{"compound": "BaPdCuSn2", "space_group": "P4/nmm", "method": "r2SCAN", "intraband plasma frequency [eV]": 4.54, "rms band velocity at the Fermi level [×10⁵ m/s]": 6.33, "ρ_0 × λ [×10⁻¹⁶ Ω m²]": 15.7, "ħω_p,min [eV]": 3.05, "maximum plasma frequency [eV]": 5.13, "figure of merit ρλ along the optimal transport axis [×10⁻¹⁶ Ω m²]": 12.5}
{"compound": "tetragonal AlMn6Si", "space_group": "P4/mmm, tetragonal", "method": "r2SCAN", "intraband plasma frequency [eV]": 3.46, "rms band velocity at the Fermi level [×10⁵ m/s]": 3.67, "ρ_0 × λ [×10⁻¹⁶ Ω m²]": 15.7, "ħω_p,min [eV]": 1.78, "maximum plasma frequency [eV]": 4.05, "figure of merit ρλ along the optimal transport axis [×10⁻¹⁶ Ω m²]": 11.6}
{"compound": "monoclinic Al3Au2Ca", "space_group": "C2/m, monoclinic", "method": "r2SCAN", "intraband plasma frequency [eV]": 4.57, "rms band velocity at the Fermi level [×10⁵ m/s]": 6.74, "ρ_0 × λ [×10⁻¹⁶ Ω m²]": 17.3, "ħω_p,min [eV]": 3.47, "maximum plasma frequency [eV]": 5.94, "figure of merit ρλ along the optimal transport axis [×10⁻¹⁶ Ω m²]": 11.0}
{"compound": "orthorhombic B4Ta3", "space_group": "Immm, orthorhombic", "method": "r2SCAN", "intraband plasma frequency [eV]": 6.03, "rms band velocity at the Fermi level [×10⁵ m/s]": 7.71, "ρ_0 × λ [×10⁻¹⁶ Ω m²]": 10.8, "ħω_p,min [eV]": 5.58, "maximum plasma frequency [eV]": 6.59, "figure of merit ρλ along the optimal transport axis [×10⁻¹⁶ Ω m²]": 8.93}